Simulation summary

When SmMn6Ge6 (P6/mmm) is calculated with r2SCAN, the formation energy is -0.27 eV per atom.

We ran r2SCAN+rVV10 on Sr5Pt2CuAgSb4Cl2 (R3m) and found that its formation energy is -1.32 eV per atom.

When Hf4 Nb4 Ni1 Pd3 (I4mm) is calculated with HSE06 (remark: doubtful: it includes the strain energy of another functional's geometry), the formation energy is -0.42 eV per atom.

When Gd1 La4 Se5 (R3̄m) is calculated with r2SCAN+rVV10, the formation energy is -2.23 eV per atom.

When Ca4Pt7Ga6 (Im-3m) is calculated with r2SCAN, the formation energy is -0.95 eV per atom.

We ran MS-PBEl on F1 Pd1 Se2 (C222₁) and found that its formation energy is -0.48 eV per atom.

When Cu1 Mn2 Pd3 (Pmmm) is calculated with r2SCAN, the formation energy is -0.43 eV per atom.

We ran r2SCAN on V12WN3 (R-3) and found that its formation energy is -0.59 eV per atom.

We ran AM05 on FeSi-type RhSn (remark: doubtful: it includes the strain energy of another functional's geometry) and found that its formation energy is -0.51 eV per atom.

When Al1 Nb1 W1 (Fmm2) is calculated with MACE-MPA-0 (machine-learned potential), the formation energy is -0.11 eV per atom.

When C₁₈H₈N₄Se₂Te₂ (P1̄) is calculated with r2SCAN+rVV10, the formation energy is 0.33 eV per atom.

When indium tellurate (P312) is calculated with HSE06, the formation energy is -1.31 eV per atom.

We ran r2SCAN on Ag1 Ge1 Li1 S4 Sr1 (I4̄) and found that its formation energy is -1.16 eV per atom.

We ran LDA on Bi1 Li3 S1 Se3 (Cm) and found that its formation energy is -0.70 eV per atom.

We ran r2SCAN on Mo7 Ta1 (Immm) and found that its formation energy is -0.07 eV per atom.

When Co2 Mo1 Nb1 Si4 (P4̄m2) is calculated with LDA (remark: doubtful: it includes the strain energy of another functional's geometry), the formation energy is -0.35 eV per atom.